First-principles data

Crystal, Space group, Case, Functional, Surface energy [J/m2]
(10-17)-oriented AgYO2 surface, "R-3m, rhombohedral", -, r²SCAN, 0.49
(1 1 -1)-oriented C20H12Cd3N14S6 surface, "P-1, triclinic", "top layer S, then S and HS", r2SCAN+rVV10, 0.12